First-principles data

SG4 run on Ag2HgGeSe2Te2 (Fmm2) finished: cell volume V = 910.9 Å³, number of formula units Z = 4
r2SCAN run on Ba2Au3Si (Pmm2) finished: unit-cell volume = 167.2 Å³, number of atoms in the cell = 6
r2SCAN run on Cs2KTlPb2(CO3)2AtF3 (P-6m2) finished: unit-cell volume = 389.9 Å³, number of formula units Z = 1, volume per atom = 21.66 Å³
HSEsol run on SrCaAlGa (F-43m) finished: unit-cell volume = 428.9 Å³, number of atoms in the cell = 16
r2SCAN run on CuCd2GaTe4 (I-4) finished: unit cell volume = 496.7 Å³, number of atoms in the cell = 16
HSE06 run on Cu2Sc2O5 (Pna21) finished: unit-cell volume (36 atoms) = 403.9 Å³, volume per atom = 11.22 Å³
r2SCAN+SOC run on Cu3In2 (P-3m1) finished: volume of the unit cell (Z = 1) = 83.02 Å³
PBEsol run on NiCu9 (Cm) finished: conventional cell volume (20 atoms) = 224.8 Å³
HSE06 run on Hg4Se3Te (Amm2) finished: unit cell volume = 495.1 Å³, number of formula units Z = 2, volume per atom = 30.94 Å³
PBEsol run on La3Cu (Pnma) finished: unit cell volume (16 atoms) = 468.3 Å³
PBEsol+D3(BJ) run on B1 CaO finished: cell volume (Z = 4) = 105.9 Å³
MACE-MPA-0 (machine-learned potential) run on TiHf2NbS8 (Cmm2) finished: cell volume (Z = 2) = 513.2 Å³, volume per atom = 21.38 Å³
r2SCAN run on SrVZnF6 (P312) finished: cell volume V = 130.2 Å³, number of formula units Z = 1
PBE run on TiAgIr2 (P4/mmm) finished: unit cell volume (Z = 1) = 60.61 Å³
r2SCAN run on BeZnTe2 (Cm) finished: unit cell volume (16 atoms) = 407.6 Å³
vdW-DF-C09 run on Al4Se3S (P3m1) finished: cell volume V = 192.5 Å³, number of formula units Z = 1